Simulation summary

Zn2Co3Ta [No. 123]
functional: HSEsol
remark: doubtful: the cell isn't fully relaxed; another spin order may be lower
magnetic moment: 4.44 μB/formula unit

Au3Ba4CsSb2 [No. 160]
functional: r2SCAN+rVV10
magnetic moment: 0.00 μB/formula unit

Fe4Sr3O8Cl2 [No. 148]
functional: DFT-PBE
magnetic moment: 0.00 μB/formula unit

SnTiCu2RbCsO6 [No. 11]
functional: r2SCAN+rVV10
magnetic moment: 0.00 μB/formula unit

B2 CoFe [Pm-3m]
functional: r2SCAN+SOC
magnetic moment: 4.81 μB/formula unit

Ga3Cu2Ba [No. 63]
functional: DFT-r2SCAN
magnetic moment: 0.00 μB/formula unit

Co2Ge3Te [P21/c]
functional: DFT-r2SCAN
magnetic moment: 0.99 μB/formula unit

CdCaS2 [No. 216]
functional: DFT-r2SCAN
magnetic moment: 0.00 μB/formula unit

NaScP2S6 [Fdd2]
functional: DFT-HSE06
magnetic moment: 0.00 μB/formula unit

ZrFeMnGe2 [No. 119]
functional: mTASK
remark: another spin order may be lower
magnetic moment: 5.70 μB/formula unit

Al4Mn4Si3Ge [No. 107]
functional: DFT-r2SCAN
remark: another spin order may be lower
magnetic moment: 7.42 μB/formula unit

CsSc4Se6 [C2/m]
functional: DFT-r2SCAN
magnetic moment: 0.00 μB/formula unit

MgMn2O4 [Pbcm]
functional: r2SCAN+U
magnetic moment: 0.00 μB/formula unit

Sn2In2O5 [No. 15]
functional: r2SCAN+rVV10
magnetic moment: 0.00 μB/formula unit

K2SeCl4 [No. 139]
functional: r2SCAN+rVV10
magnetic moment: 0.00 μB/formula unit

Bi2Pb2Ba [No. 166]
functional: r2SCAN+rVV10
magnetic moment: 0.00 μB/formula unit